Simulation summary

Cd4BeSe5 in I-4, tetragonal by r²SCAN + SOC => undoped Seebeck coefficient at 900 K -576 uV/K
Ba2ZnBiSb in Cmc21, orthorhombic by r²SCAN + SOC (remark: The undoped crystal's own electrons and holes change the coefficient by 10 μV/K or more up to 10¹⁸ per cm³ at 300 K, up to 10¹⁹ at 600 K and up to 10¹⁹ at 900 K, and the second set's often at heavier doping and lower temperature too. Those values, of which some even have their sign reversed, hang on the gap, and on giving electrons and holes the same relaxation time. r2SCAN usually makes a gap too narrow. HSE06 gives these bands a gap of 0.25 eV) => undoped Seebeck coefficient at 300 K -79 uV/K, undoped Seebeck coefficient at 600 K -38 uV/K, undoped Seebeck coefficient at 900 K -23 uV/K
Ag2PbGeS4 in Ama2, orthorhombic by r²SCAN + SOC (remark: The undoped crystal's own electrons and holes change the coefficient by 10 μV/K or more up to 10¹⁸ per cm³ at 900 K, and the second set's often at heavier doping and lower temperature too. Those values hang on the gap, and on giving electrons and holes the same relaxation time. r2SCAN usually makes a gap too narrow) => undoped Seebeck coefficient at 900 K -42 uV/K
In4Te3 in Pnnm, orthorhombic by HSE06 + SOC => undoped thermopower at 300 K with ∇T along c -386 uV/K, undoped thermopower at 600 K with ∇T along c -147 uV/K, undoped thermopower at 900 K with ∇T along c -64 uV/K